First-principles data

S_{Cl} in SmSeO₃Cl (#62) was studied in DD-RSH-CAM (remark: further charges may be stable; 4f levels left out), where its (3+/2+) triple donor level above the valence band equals 1.89 eV, its (3+/2+) triple donor level below the conduction band equals 6.04 eV, its (2+/+) double donor level above the valence band equals 2.73 eV, its (2+/+) double donor level below the conduction band equals 5.21 eV, its (+/0) donor level above the valence band equals 3.13 eV and its (+/0) donor level below the conduction band equals 4.80 eV.